crystal & symmetry & functional & result \\
\hline
BaMgIn3 & I4mm & r²SCAN & unscreened plasma energy of free electrons 4.13 eV; least unscreened plasma energy over polarisations 2.71 eV; lowest plasmon 10.44 eV; plasmonic quality −ε1/ε2 at 633 nm 0.16; sunlight absorbed by an opaque piece 38 %; daylight through a 10 nm film 19 % \\
Mg2Pt2In & C2/c & r²SCAN & unscreened plasma energy of free electrons 4.29 eV; least unscreened plasma energy over polarisations 3.55 eV; lowest plasmon 12.01 eV; plasmonic quality −ε1/ε2 at 633 nm 0.22; sunlight absorbed by an opaque piece 38 %; daylight through a 10 nm film 31 % \\
Ba3Cu2Ag4 & C2/m, no. 12 & r²SCAN & unscreened plasma energy of free electrons 3.84 eV; least unscreened plasma energy over polarisations 3.15 eV; lowest plasmon 7.66 eV; plasmonic quality −ε1/ε2 at 633 nm 0.55; sunlight absorbed by an opaque piece 44 %; daylight through a 10 nm film 40 % \\
TiTaGe2As2 & P4mm, no. 99 & r²SCAN & unscreened plasma energy of free electrons 3.52 eV; least unscreened plasma energy over polarisations 1.87 eV; lowest plasmon 19.48 eV; sunlight absorbed by an opaque piece 51 %; daylight through a 10 nm film 20 %; width of hyperbolic range 0.00 eV \\
TaPtGa & P63/mmc, no. 194 & r²SCAN & unscreened plasma energy of free electrons 5.46 eV; least unscreened plasma energy over polarisations 3.96 eV; lowest plasmon 18.24 eV; plasmonic quality −ε1/ε2 at 633 nm 0.07; sunlight absorbed by an opaque piece 41 %; daylight through a 10 nm film 27 % \\
Pt4GaAl3 & R3, no. 146 & r²SCAN & unscreened plasma energy of free electrons 2.98 eV; lowest plasmon 19.73 eV; sunlight absorbed by an opaque piece 46 %; daylight through a 10 nm film 24 %; width of hyperbolic range 0.00 eV; mean interband ε2 from 800 to 2500 nm 26 \\
Fe2AlSi & Fm-3m & r²SCAN & unscreened plasma energy of free electrons 5.32 eV; lowest plasmon 23.66 eV; sunlight absorbed by an opaque piece 49 %; daylight through a 10 nm film 26 %; mean interband ε2 from 800 to 2500 nm 5.1 \\
Y4SiSe3 & Pm-3m, no. 221 & r²SCAN & unscreened plasma energy of free electrons 4.30 eV; lowest plasmon 16.67 eV; sunlight absorbed by an opaque piece 54 %; daylight through a 10 nm film 55 %; mean interband ε2 from 800 to 2500 nm 10 \\
Nb2Rh2Pd & C2/m & r²SCAN & unscreened plasma energy of free electrons 4.58 eV; least unscreened plasma energy over polarisations 4.32 eV; lowest plasmon 11.16 eV; sunlight absorbed by an opaque piece 35 %; daylight through a 10 nm film 15 %; width of hyperbolic range 0.00 eV \\
AgSb4Se7 & P-3m1, no. 164 & r2SCAN+rVV10 & unscreened plasma energy of free electrons 1.79 eV; least unscreened plasma energy over polarisations 0.78 eV; lowest plasmon 16.91 eV; sunlight absorbed by an opaque piece 51 %; daylight through a 10 nm film 15 %; width of hyperbolic range 0.00 eV \\
CaPd2Zn2 & I4/mmm & r²SCAN & unscreened plasma energy of free electrons 5.32 eV; least unscreened plasma energy over polarisations 4.36 eV; lowest plasmon 6.91 eV; plasmonic quality −ε1/ε2 at 633 nm 1.3; sunlight absorbed by an opaque piece 30 %; daylight through a 10 nm film 39 % \\
La3Pd13B2 & P6/mmm, no. 191 & r²SCAN & unscreened plasma energy of free electrons 3.10 eV; lowest plasmon 21.45 eV; plasmonic quality −ε1/ε2 at 633 nm 0.03; sunlight absorbed by an opaque piece 42 %; daylight through a 10 nm film 24 %; width of hyperbolic range 0.00 eV \\